DFT results

Crystal & Symmetry & Case & Theory & Remark & Result \\
\hline
Cs$_{2}$CdClI$_{3}$ & Immm & - & r2SCAN & - & electron effective mass 0.46 m_e \\
La$_{4}$Co & I4$_{1}$/amd & (503) surface, no spin & r²SCAN+rVV10 & - & work function 2.8 eV \\
Mg$_{3}$Si$_{4}$O$_{10}$(OH)$_{2}$ & P-1 & hole carriers & HSE06 with spin–orbit coupling & The holes are so heavy that they may hop rather than move in bands, which the calculation assumes & Seebeck coefficient at 900 K (doping 1e+18 per cm³) 866 μV/K; Seebeck coefficient at 900 K (doping 1e+19 per cm³) 668 μV/K; Seebeck coefficient at 900 K (doping 1e+20 per cm³) 469 μV/K; Seebeck coefficient at 900 K (doping 1e+21 per cm³) 271 μV/K \\
Hf$_{3}$Zr$_{3}$MnBi$_{2}$ & P-62m & - & r2SCAN & - & states at the Fermi level per eV per atom of its element (Hf 5d) 0.50; states at the Fermi level per eV per atom of its element (Zr 4d) 0.61; states at the Fermi level per eV per atom of its element (Mn 3d) 0.47; states at the Fermi level per eV per atom of its element (Bi 6s) 0.003; states at the Fermi level per eV per atom of its element (Bi 6p) 0.050 \\
K3SbS4 & Cmc21 & electrons & r²SCAN with spin–orbit coupling & - & Seebeck coefficient at 900 K (doping 1e+18 per cm³) -703 μV/K; Seebeck coefficient at 900 K (doping 1e+19 per cm³) -504 μV/K; Seebeck coefficient at 900 K (doping 1e+20 per cm³) -307 μV/K; Seebeck coefficient at 900 K (doping 1e+21 per cm³) -115 μV/K \\
Ca$_{3}$Mn$_{2}$Cu$_{2}$Sb$_{4}$ & P-3m1 & - & r2SCAN & - & electrons per atom (filled shells, Sb 5p) 4.7; band centre from the Fermi level (filled shells, Sb 5p) -3.11 eV \\
a-La$_{18.18}$Si$_{18.18}$O$_{63.64}$ & - & vanadium atom occupying a La site & HSE06 & this method failed its lab check; a learned potential made the glass & standard deviation over sites of the transition level above valence band (+2/+1) 0.70 eV; standard deviation over sites of the transition level above valence band (+1/0) 0.49 eV; standard deviation over sites of the transition level above valence band (0/-1) 0.40 eV \\
SrCuSb & P6$_{3}$/mmc & - & r²SCAN+rVV10 & - & gap slope with pressure -0.4 meV/GPa; theoretical gap slope with log volume 0.02 eV; theoretical least direct gap slope with log volume -0.66 eV; hydrostatic bulk modulus 53.1 GPa \\
ZrTi$_{3}$V$_{2}$Si$_{6}$ & Pm & neutral Ti vacancy defect (Va$_{\mathrm{Ti}}$) (next to 8 Si, 2 Ti and 2 V), 24-atom cell & r²SCAN+SOC & - & density of states within about 0.4 eV of the Fermi level 0.620 states/eV per atom \\
CaGd$_{2}$O$_{4}$ & Fd-3m & - & r2SCAN & - & mean on site force constant (Ca) 121 N/m; mean on site force constant (Gd) 235 N/m; mean on site force constant (O) 137 N/m \\
CsCdAsSe3 & P21/c & N on Se's site, site 4e at 0.34 0.65 0.63 & r²SCAN+rVV10 with HSE06 band edges & - & transition level above valence band (0/-1) 1.44 eV; transition level below conduction band (0/-1) 1.39 eV \\
YZrGa & I4/mmm & - & r2SCAN & - & site moments (Y) 0.08 μB; site moments (Zr) -0.14 μB \\
CuF$_{3}$ & C2/m & -1.6% biaxial strain in the (001) plane & PET-OMat-S+D3(BJ) (machine-learned potential) & - & lowest optical phonon at the zone centre (negative if imaginary) 151.3 cm⁻¹ \\
SnSi4C & P3m1 & -3% biaxial strain in the (0001) plane, other dimensions held & HSE06 & - & density of states within about 0.4 eV of the Fermi level 0.197 states/eV per atom \\
ScIn(BO3)2 & R-3 & - & r2SCAN & - & energy above hull 0.0 meV/atom; cohesive energy 6.37 eV/atom; density 4.49 g/cm³ \\
Nd$_{3}$FeSn & Pm-3m & on the lattice of Sc3FeSn & MVS & doubtful & magnetic moment 2.0 μB/atom \\